Calculated properties

Crystal  Symmetry  Method  Result
tetragonal Ca₂AgGe  P4/mmm, tetragonal  r²SCAN  interband ε2 (0.5 eV) 61; interband ε2 (0.75 eV) 32; interband ε2 (1 eV) 16; interband ε2 (1.25 eV) 16; interband ε2 (1.5 eV) 12; interband ε2 (2 eV) 12
tetragonal Y₄CuAg  P4/mmm, tetragonal  r²SCAN  interband ε2 (3 eV) 8.2; interband ε2 (5 eV) 5.5
monoclinic ZnGa₄Al  C2/c, monoclinic  r²SCAN  interband ε2 (0.5 eV) 228; interband ε2 (0.75 eV) 154; interband ε2 (1 eV) 108; interband ε2 (1.25 eV) 71; interband ε2 (1.5 eV) 52; interband ε2 (2 eV) 26
tetragonal Y₂RhIr₃Ge₄  P4̄m2, tetragonal  r²SCAN  interband ε2 (0.5 eV) 42; interband ε2 (0.75 eV) 36; interband ε2 (1 eV) 42; interband ε2 (1.25 eV) 35; interband ε2 (1.5 eV) 25; interband ε2 (2 eV) 16
hexagonal Ba₂AgAuP₂  P6̄m2, hexagonal  r2SCAN+rVV10  interband ε2 (0.5 eV) 7.1; interband ε2 (0.75 eV) 4.5; interband ε2 (1 eV) 3.5; interband ε2 (1.25 eV) 3.3; interband ε2 (1.5 eV) 4.8; interband ε2 (2 eV) 9.5
YMn3B2  P6/mmm  r²SCAN  interband ε2 (3 eV) 11; interband ε2 (5 eV) 8.7
MgPt3B  R-3m  r²SCAN  interband ε2 (3 eV) 13; interband ε2 (5 eV) 6.1
cubic PbLa₃I₃  I4₁32, cubic  r2SCAN+rVV10  interband ε2 (3 eV) 5.7; interband ε2 (5 eV) 3.8
tetragonal ordered Zr₀.₅Ti₁.₅Cu  P4mm, tetragonal  r²SCAN  interband ε2 (0.5 eV) 66; interband ε2 (0.75 eV) 53; interband ε2 (1 eV) 42; interband ε2 (1.25 eV) 36; interband ε2 (1.5 eV) 31; interband ε2 (2 eV) 29
monoclinic Mg₂PdSn₂  C2/m, monoclinic  r²SCAN  interband ε2 (3 eV) 15; interband ε2 (5 eV) 5.4
LaCuAl2Si  I4mm  r²SCAN  interband ε2 (0.5 eV) 90; interband ε2 (0.75 eV) 42; interband ε2 (1 eV) 36; interband ε2 (1.25 eV) 36; interband ε2 (1.5 eV) 25; interband ε2 (2 eV) 20
rhombohedral Sr₂RhSi  R3m, rhombohedral  r2SCAN+rVV10  interband ε2 (3 eV) 4.6; interband ε2 (5 eV) 3.1
tetragonal Sc₂IrAgC  P4/mmm, tetragonal  r²SCAN  interband ε2 (0.5 eV) 36; interband ε2 (0.75 eV) 44; interband ε2 (1 eV) 29; interband ε2 (1.25 eV) 22; interband ε2 (1.5 eV) 17; interband ε2 (2 eV) 17
monoclinic SbAs₂  C2/m, monoclinic  r2SCAN+rVV10  interband ε2 (3 eV) 27; interband ε2 (5 eV) 7.6
monoclinic PdPtZn  Cm, monoclinic  r²SCAN  interband ε2 (0.5 eV) 87; interband ε2 (0.75 eV) 45; interband ε2 (1 eV) 33; interband ε2 (1.25 eV) 30; interband ε2 (1.5 eV) 22; interband ε2 (2 eV) 18
Ni3CuBe2  P4/mmm  r²SCAN  interband ε2 (0.5 eV) 43; interband ε2 (0.75 eV) 46; interband ε2 (1 eV) 36; interband ε2 (1.25 eV) 33; interband ε2 (1.5 eV) 32; interband ε2 (2 eV) 19
monoclinic Zr₃InS  C2/m, monoclinic  r²SCAN  interband ε2 (3 eV) 13; interband ε2 (5 eV) 8.2
tetragonal La₂AuGaAl₆  P4mm, tetragonal  r²SCAN  interband ε2 (0.5 eV) 95; interband ε2 (0.75 eV) 57; interband ε2 (1 eV) 51; interband ε2 (1.25 eV) 39; interband ε2 (1.5 eV) 32; interband ε2 (2 eV) 26
Mg14CuSn  P-6m2  r²SCAN  interband ε2 (3 eV) 4.3; interband ε2 (5 eV) 0.90
BaAc2Mn2O7  I4/mmm  r2SCAN+U  interband ε2 (3 eV) 1.0; interband ε2 (5 eV) 1.3
hexagonal SrRh₆GeAs₃  P6̄m2, hexagonal  r²SCAN  interband ε2 (3 eV) 14; interband ε2 (5 eV) 7.2
Bi3Te2Se2  C2/m  r2SCAN+rVV10  interband ε2 (0.5 eV) 22; interband ε2 (0.75 eV) 17; interband ε2 (1 eV) 7.0; interband ε2 (1.25 eV) 7.2; interband ε2 (1.5 eV) 6.4; interband ε2 (2 eV) 23
hexagonal RbMo₃Se₃  P6₃/m, hexagonal  r²SCAN  interband ε2 (0.5 eV) 0.00; interband ε2 (0.75 eV) 0.00; interband ε2 (1 eV) 0.00; interband ε2 (1.25 eV) 0.03; interband ε2 (1.5 eV) 2.6; interband ε2 (2 eV) 2.6
tetragonal CaScPd  P4/nmm, tetragonal  r²SCAN  interband ε2 (3 eV) 6.2; interband ε2 (5 eV) 7.1
tetragonal Ti₈PtCu₃  P4/mmm, tetragonal  r²SCAN  interband ε2 (0.5 eV) 61; interband ε2 (0.75 eV) 59; interband ε2 (1 eV) 38; interband ε2 (1.25 eV) 36; interband ε2 (1.5 eV) 32; interband ε2 (2 eV) 30
tetragonal Y₃Rh₂Ga  P4/mmm, tetragonal  r²SCAN  interband ε2 (0.5 eV) 55; interband ε2 (0.75 eV) 48; interband ε2 (1 eV) 42; interband ε2 (1.25 eV) 27; interband ε2 (1.5 eV) 19; interband ε2 (2 eV) 12
hexagonal Ta₁₂P₇  P6̄, hexagonal  r²SCAN  interband ε2 (3 eV) 20; interband ε2 (5 eV) 11
AlZr4Se8  F-43m  r²SCAN  interband ε2 (3 eV) 6.1; interband ε2 (5 eV) 10
tetragonal TiNbPd  P4/nmm, tetragonal  r²SCAN  interband ε2 (0.5 eV) 102; interband ε2 (0.75 eV) 68; interband ε2 (1 eV) 44; interband ε2 (1.25 eV) 31; interband ε2 (1.5 eV) 37; interband ε2 (2 eV) 27
Ta3Be2B4  C2/m  r²SCAN  interband ε2 (3 eV) 16; interband ε2 (5 eV) 9.7
Ca3Pt2Au  Cmmm  r²SCAN  interband ε2 (3 eV) 5.3; interband ε2 (5 eV) 4.3
hexagonal LaTaSi₃  P6₃/mmc, hexagonal  r²SCAN  interband ε2 (0.5 eV) 27; interband ε2 (0.75 eV) 30; interband ε2 (1 eV) 15; interband ε2 (1.25 eV) 13; interband ε2 (1.5 eV) 17; interband ε2 (2 eV) 21